Computed values

Within r2SCAN, AgAsO2 (C2, #5) is found to have a net moment per formula unit of 0.00 μB.
Ni3Sb (I4/mmm) was studied in r2SCAN, where its total magnetic moment equals 0.00 μB per formula unit.
Y4N3 (C2/m, #12) was studied in r2SCAN, where its total magnetic moment per formula unit equals 0.00 μB.
Within PBE+D2, MnMgGe (P4/nmm, #129) (remark: other calculations of this phase find no net moment) is found to have a magnetic moment per formula unit of 1.94 μB.
Fe4SrBaP3Br3 (Amm2, #38) was studied in PBEsol (remark: another spin order may be lower), where its total magnetic moment equals 9.98 μB/formula unit.
ThP2O7 (P21/m) was studied in r²SCAN+rVV10, where its magnetic moment equals 0.00 μB per formula unit.
Within HSE06, HfZnN2 (P3m1, #156) is found to have a net magnetic moment of 0.00 μB per formula unit.
V3Ca5O12 (P-1, #2) was studied in r2SCAN (remark: another spin order may be lower), where its net magnetic moment equals 0.98 μB per formula unit.
Sc2La2O (P4/mmm, #123) was studied in r²SCAN+rVV10, where its net magnetic moment equals 0.00 μB per formula unit.
alpha-FeBiO3 was studied in r2SCAN (remark: not the ground state), where its magnetic moment equals 5.00 μB/formula unit.
Within PBEsol+U, MnNa3O4 (I-42m, #121) (remark: another spin order may be lower) is found to have a net moment of 2.0 μB/formula unit.
Within r2SCAN, Ca8MnSi2O14 (C2) (remark: another spin order may be lower) is found to have a total magnetic moment per formula unit of 3.0 μB.
Within r2SCAN, Ag2NiP2O7 (C2/c) (remark: another spin order may be lower) is found to have a total magnetic moment of 2.00 μB/formula unit.
Within r²SCAN+rVV10, TmAgTe2 (P3m1) (remark: 4f moments left out) is found to have a magnetic moment of 0.00 μB per formula unit.
MgCrRh14 (P4/mmm) was studied in r2SCAN, where its magnetic moment equals 0.00 μB/formula unit.
Within PBE, FeCs2F6 (I4/mmm, #139) is found to have a net moment per formula unit of 4.00 μB.
W2SiO6 (Pnma) was studied in r2SCAN, where its total spin moment equals 0.00 μB per formula unit.
Within r2SCAN, AlCuTi2 (P4/mmm, #123) is found to have a total spin moment of 1.8 μB/formula unit.
Mo2FeRbO8 (P-3m1, #164) was studied in r²SCAN+U, where its magnetic moment equals 0.00 μB per formula unit.
Within r2SCAN, ScRbO2 (R-3m, #166) is found to have a total spin moment of 0.00 μB/formula unit.
Al15Cu8Ag8SbS32 (P-4, #81) was studied in r²SCANh, where its magnetic moment equals 0.00 μB per formula unit.
MgF2 (Pnma, #62) was studied in r2SCAN, where its total magnetic moment per formula unit equals 0.00 μB.
BeHF (P-4) was studied in r2SCAN, where its net magnetic moment per f.u. equals 0.00 μB.
Within r2SCAN, K2TaF6 (P42/mnm) is found to have a net moment of 1.00 μB/formula unit.